{"compound": "SrMg2PtAu", "space_group": "I4mm, No. 107", "method": "r²SCAN", "unscreened plasma frequency [eV]": 5.43, "RMS Fermi velocity [×10⁵ m/s]": 8.08, "ρ0 × λ [×10⁻¹⁶ Ω m²]": 14.7, "ħω_p,min [eV]": 4.88, "max. plasma freq. [eV]": 6.38, "resistivity × MFP along the best axis [×10⁻¹⁶ Ω m²]": 11.5}
{"compound": "NiSbP", "space_group": "P21/c", "method": "r²SCAN", "unscreened plasma frequency [eV]": 3.36, "RMS Fermi velocity [×10⁵ m/s]": 4.43, "ρ0 × λ [×10⁻¹⁶ Ω m²]": 20.9, "ħω_p,min [eV]": 3.00, "max. plasma freq. [eV]": 3.74, "resistivity × MFP along the best axis [×10⁻¹⁶ Ω m²]": 18.8}
{"compound": "NiCu2Au", "space_group": "P4/mmm, No. 123", "method": "r²SCAN", "unscreened plasma frequency [eV]": 5.94, "RMS Fermi velocity [×10⁵ m/s]": 6.96, "ρ0 × λ [×10⁻¹⁶ Ω m²]": 9.85, "ħω_p,min [eV]": 5.59, "max. plasma freq. [eV]": 6.58, "resistivity × MFP along the best axis [×10⁻¹⁶ Ω m²]": 8.31}
{"compound": "Ti6C3O2", "space_group": "C2/m, No. 12", "method": "r²SCAN", "unscreened plasma frequency [eV]": 2.91, "RMS Fermi velocity [×10⁵ m/s]": 3.38, "ρ0 × λ [×10⁻¹⁶ Ω m²]": 21.4, "ħω_p,min [eV]": 2.61, "max. plasma freq. [eV]": 3.14, "resistivity × MFP along the best axis [×10⁻¹⁶ Ω m²]": 18.9}
{"compound": "MnCoGa2", "space_group": "I4/mmm, No. 139", "method": "r²SCAN", "unscreened plasma frequency [eV]": 3.11, "RMS Fermi velocity [×10⁵ m/s]": 4.18, "ρ0 × λ [×10⁻¹⁶ Ω m²]": 22.5, "ħω_p,min [eV]": 2.14, "max. plasma freq. [eV]": 3.50, "resistivity × MFP along the best axis [×10⁻¹⁶ Ω m²]": 17.9}
{"compound": "Sc2WAl3", "space_group": "P63/mmc, No. 194", "method": "r²SCAN", "unscreened plasma frequency [eV]": 2.95, "RMS Fermi velocity [×10⁵ m/s]": 3.64, "ρ0 × λ [×10⁻¹⁶ Ω m²]": 21.6, "ħω_p,min [eV]": 2.53, "max. plasma freq. [eV]": 3.64, "resistivity × MFP along the best axis [×10⁻¹⁶ Ω m²]": 13.1}
{"compound": "Rh3IrB3", "space_group": "R-3", "method": "r²SCAN", "unscreened plasma frequency [eV]": 3.55, "RMS Fermi velocity [×10⁵ m/s]": 3.49, "ρ0 × λ [×10⁻¹⁶ Ω m²]": 14.3, "ħω_p,min [eV]": 3.15, "max. plasma freq. [eV]": 3.73, "resistivity × MFP along the best axis [×10⁻¹⁶ Ω m²]": 13.2}
{"compound": "LaAg10Al2", "space_group": "Fmmm", "method": "r²SCAN", "unscreened plasma frequency [eV]": 4.36, "RMS Fermi velocity [×10⁵ m/s]": 5.80, "ρ0 × λ [×10⁻¹⁶ Ω m²]": 16.3, "ħω_p,min [eV]": 3.88, "max. plasma freq. [eV]": 4.76, "resistivity × MFP along the best axis [×10⁻¹⁶ Ω m²]": 14.1}
{"compound": "YbPdSn2", "space_group": "Cmcm, No. 63", "method": "r²SCAN", "unscreened plasma frequency [eV]": 3.88, "RMS Fermi velocity [×10⁵ m/s]": 5.26, "ρ0 × λ [×10⁻¹⁶ Ω m²]": 17.9, "ħω_p,min [eV]": 3.82, "max. plasma freq. [eV]": 3.92, "resistivity × MFP along the best axis [×10⁻¹⁶ Ω m²]": 17.8}
{"compound": "Hf4GaAlC2", "space_group": "P-6m2", "method": "r²SCAN", "unscreened plasma frequency [eV]": 4.21, "RMS Fermi velocity [×10⁵ m/s]": 6.36, "ρ0 × λ [×10⁻¹⁶ Ω m²]": 18.4, "ħω_p,min [eV]": 2.01, "max. plasma freq. [eV]": 4.96, "resistivity × MFP along the best axis [×10⁻¹⁶ Ω m²]": 13.7}
{"compound": "V4Fe", "space_group": "C2/m, No. 12", "method": "r²SCAN", "unscreened plasma frequency [eV]": 4.87, "RMS Fermi velocity [×10⁵ m/s]": 3.67, "ρ0 × λ [×10⁻¹⁶ Ω m²]": 8.83, "ħω_p,min [eV]": 4.68, "max. plasma freq. [eV]": 5.22, "resistivity × MFP along the best axis [×10⁻¹⁶ Ω m²]": 7.42}
{"compound": "YScAu6", "space_group": "C2/m", "method": "r²SCAN", "unscreened plasma frequency [eV]": 5.34, "RMS Fermi velocity [×10⁵ m/s]": 6.93, "ρ0 × λ [×10⁻¹⁶ Ω m²]": 12.9, "ħω_p,min [eV]": 4.81, "max. plasma freq. [eV]": 5.70, "resistivity × MFP along the best axis [×10⁻¹⁶ Ω m²]": 11.5}
{"compound": "Ta2PtTe6", "space_group": "C2/m", "method": "r2SCAN+rVV10", "unscreened plasma frequency [eV]": 1.93, "RMS Fermi velocity [×10⁵ m/s]": 4.20, "ρ0 × λ [×10⁻¹⁶ Ω m²]": 58.8, "ħω_p,min [eV]": 0.55, "max. plasma freq. [eV]": 2.97, "resistivity × MFP along the best axis [×10⁻¹⁶ Ω m²]": 26.7}
{"compound": "YAuIn", "space_group": "P63/mmc, No. 194", "method": "r²SCAN", "unscreened plasma frequency [eV]": 5.64, "RMS Fermi velocity [×10⁵ m/s]": 7.96, "ρ0 × λ [×10⁻¹⁶ Ω m²]": 12.7, "ħω_p,min [eV]": 5.03, "max. plasma freq. [eV]": 6.71, "resistivity × MFP along the best axis [×10⁻¹⁶ Ω m²]": 9.15}
{"compound": "MnPd4Al5", "space_group": "P4/mmm, No. 123", "method": "r²SCAN", "unscreened plasma frequency [eV]": 5.44, "RMS Fermi velocity [×10⁵ m/s]": 6.92, "ρ0 × λ [×10⁻¹⁶ Ω m²]": 12.4, "ħω_p,min [eV]": 4.42, "max. plasma freq. [eV]": 5.89, "resistivity × MFP along the best axis [×10⁻¹⁶ Ω m²]": 10.6}
{"compound": "Y2BiTeO8", "space_group": "Cmmm, No. 65", "method": "r²SCAN", "unscreened plasma frequency [eV]": 2.34, "RMS Fermi velocity [×10⁵ m/s]": 4.65, "ρ0 × λ [×10⁻¹⁶ Ω m²]": 43.3, "ħω_p,min [eV]": 0.31, "max. plasma freq. [eV]": 3.70, "resistivity × MFP along the best axis [×10⁻¹⁶ Ω m²]": 17.3}